Within DFT-PBEsol, monoclinic NaMgGa8 (space group C2/m, No. 12) is found to have a unit cell volume (20 atoms) of 393.1 Å³.